Computed values

At the r2SCAN level, Co3Ge (space group Fm-3m) shows a conventional cell volume of 180.4 Å³ and a number of atoms in the cell of 16.